Simulation summary

## AlScO3 (P2_1/c)
r2SCAN results
modulus of rigidity (G): 73 GPa
E-modulus: 191 GPa
lab value: AlScO3 (perovskite, Pnma): shear modulus = 140 GPa (isotropic aggregate)

## Ga6ZrSc2 (P6/mmm)
r2SCAN results
modulus of rigidity (G): 57.0 GPa
E-modulus: 143 GPa
Poisson ratio: 0.26
mass density: 6.33 g/cc
B: 94.3 GPa
A^U: 1.6

## Bi2In2PtSe2 (C2/m)
r²SCAN+rVV10 results
modulus of rigidity (G): 21.7 GPa
E-modulus: 57.7 GPa
Poisson ratio: 0.33
mass density: 8.96 g/cc
B: 54.2 GPa
A^U: 1.2

## ZnAuPtPd (P4mm)
r2SCAN results
modulus of rigidity (G): 45.2 GPa
E-modulus: 125 GPa
Poisson ratio: 0.38
mass density: 15.5 g/cc
B: 181 GPa
A^U: 2.1